orthorhombic Ni2Si(101) on a hexagonal NbN(10-11) substrate; r2SCAN+rVV10; work of separation per unit area: 3.91 J/m^2; shortest nearest-neighbour distance across the interface: 2.01 Å; contact potential difference: 1.20 eV